Simulation summary

Crystal  Space group  Functional  Remark  Result
Ta3VS8  P3m1  hybrid DFT (HSE06)  another spin order may be lower  net magnetic moment 1.58 μB per formula unit
monoclinic LiO₂W  C2/c  r2SCAN+U  -  total spin moment 0.00 μB per formula unit
VCrPt4  Pmmm  PBEsol+SOC  another spin order may be lower  magnetic moment 1.41 μB per formula unit
rhombohedral CdKN₃O₆  R3  r2SCAN+rVV10  -  total spin moment 0.00 μB per formula unit